Task: estimate the r2SCAN with HSE06 band edges result for Cu$_{\mathrm{i}}$ in CMgN$_{2}$ (P6$_{3}$/mmc) (remark: further charges may be stable).
Answer: ZPL position for hole capture by a center of charge -1 3.41 eV, Franck-Condon shift d$_{FC}$ for capture of a hole by a center of charge -1 1.08 eV, average phonon energy for hole capture in charge state -1 106 meV, Huang–Rhys factor S (lower bound, hole capture, q = -1) 10.2, classical activation barrier to radiationless hole capture at a centre of charge -1 1.27 eV and free-to-bound emission peak (radiative hole capture, initial q = -1) 2.34 eV

Task: estimate the r2SCAN meta-GGA result for chalcopyrite CuGaTe$_{2}$ (remark: doubtful: the differences between the cells may be largely numerical noise or rounding).
Answer: mean coefficient of linear thermal expansion at T = 300 K 9.261 ppm/°C
As measured, CuGaTe2 (I-42d) has a linear thermal expansion coefficient of 6.9 10⁻⁶/K.

Task: estimate the r2SCAN+rVV10 result for Cl$_{5}$PbTl$_{3}$ (P4$_{1}$).
Answer: number of 6s electrons per thallium atom in filled states 1.9, DOS-weighted average of E − E$_{VBM}$ over occupied Tl 6s states -3.08 eV, number of 6p electrons per thallium atom in filled states 0.8, number of 6s electrons per lead atom in filled states 1.9, DOS-weighted average of E − E$_{VBM}$ over occupied Pb 6s states -6.32 eV and number of 6p electrons per lead atom in filled states 1.2

Task: estimate the r2SCAN+rVV10 result for Nb2VMn3 (P4/mmm) (+2% biaxial strain in the (110) plane).
Answer: calculated E$_{gap}$ 0.00 eV